Calculated properties

| Compound | Theory | Remark | High-frequency relative permittivity (ε∞) | Static relative permittivity |
|---|---|---|---|---|
| non-crystalline IZO (In:Zn = 51:49) | r2SCAN+rVV10 | a learned potential made the glass | 4.49 | 14.0 |